Sr2NiIr3As4 (P-4m2) by DFT (r2SCAN) → volume 18.7 Å³ per atom
CsSrLaBr6 (P-31c) by DFT (r2SCAN) → r2SCAN gap without the coupling 4.60 eV